[r²SCAN+U] 1:2 ordered perovskite barium cobalt tantalate (Ba3CoTa2O9): constant-volume heat capacity at 50 K = 64 J/(mol K), constant-volume heat capacity at 100 K = 154 J/(mol K), constant-volume heat capacity at 200 K = 258 J/(mol K), constant-volume heat capacity at 298 K = 306 J/(mol K), constant-volume heat capacity at 600 K = 352 J/(mol K), constant-volume heat capacity at 1000 K = 366 J/(mol K)
[r²SCAN+rVV10] Y4Sb3Se [Cmmm, #65]: E above hull = 5 meV atom⁻¹, crystal binding energy relative to isolated atoms = 5.14 eV atom⁻¹, N(EF) = 0.23 per eV per atom, bare electronic specific heat coefficient γ = 4.40 mJ/(mol K²), mass density = 5.90 g/cm³, heat of formation with spin-orbit effects included = -1.578 eV atom⁻¹
[r2SCAN] intermetallic Ba4Mg3Ga [P4/mmm, #123]: E above hull = 57 meV atom⁻¹, crystal binding energy relative to isolated atoms = 2.14 eV atom⁻¹, N(EF) = 0.78 per eV per atom, bare electronic specific heat coefficient γ = 14.64 mJ/(mol K²), mass density = 3.63 g/cm³
[r2SCAN] intermetallic ScFe8Al3 [P3m1, #156]: E above hull = 134 meV atom⁻¹, crystal binding energy relative to isolated atoms = 4.43 eV atom⁻¹, N(EF) = 0.71 per eV per atom, bare electronic specific heat coefficient γ = 20.0 mJ/(mol K²), mass density = 5.99 g/cm³
[r²SCAN+U] cesium manganese indium fluoride (Cs2Mn3InF12) [R-3m, #166]: E above hull = 0.0 meV atom⁻¹, N(EF) = 0.015 per eV per atom, bare electronic specific heat coefficient γ = 0.5 mJ/(mol K²), mass density = 4.12 g/cm³
[r²SCAN+rVV10] NbSbF10 [P-1, #2]: 50 K vibrational entropy = 41 J/(mol K), 100 K vibrational entropy = 108 J/(mol K), 200 K vibrational entropy = 223 J/(mol K), 298 K vibrational entropy = 312 J/(mol K), 600 K vibrational entropy = 494 J/(mol K), 1000 K vibrational entropy = 641 J/(mol K)
[PBEsol+DMFT] intermetallic TiAu3Zn3 [R-3, #148], (0001) facet, 12.0-Å-thick slab: electronic specific heat coefficient = 12.033 mJ/(mol K²)
[PBEsol+DMFT] intermetallic Pd2NiSn [P4/mmm, #123]: electronic specific heat coefficient = 6.196 mJ/(mol K²)
[r2SCAN] intermetallic La3Ni4Al2 [C2/m, #12]: E above hull = 6 meV atom⁻¹, crystal binding energy relative to isolated atoms = 4.63 eV atom⁻¹, N(EF) = 0.75 per eV per atom, bare electronic specific heat coefficient γ = 15.84 mJ/(mol K²), mass density = 6.55 g/cm³
[r2SCAN] CoPd4Zn5 [P4/mmm]: E above hull = 34 meV atom⁻¹, crystal binding energy relative to isolated atoms = 3.31 eV atom⁻¹, N(EF) = 0.33 per eV per atom, bare electronic specific heat coefficient γ = 7.7 mJ/(mol K²), mass density = 9.96 g/cm³
[r2SCAN] Bi2InO6 [P321]: E above hull = 70 meV atom⁻¹, crystal binding energy relative to isolated atoms = 3.85 eV atom⁻¹, N(EF) = 0.20 per eV per atom, bare electronic specific heat coefficient γ = 4.14 mJ/(mol K²), mass density = 8.44 g/cm³, heat of formation with spin-orbit effects included = -1.074 eV atom⁻¹
[r2SCAN] TaAl [Cmcm]: E above hull = 75 meV atom⁻¹, crystal binding energy relative to isolated atoms = 6.03 eV atom⁻¹, N(EF) = 0.47 per eV per atom, bare electronic specific heat coefficient γ = 2.24 mJ/(mol K²), mass density = 10.44 g/cm³, heat of formation with spin-orbit effects included = -0.262 eV atom⁻¹; vs observed: TaAl (phase not stated): formation enthalpy = -19.2 kcal/mol (298 K)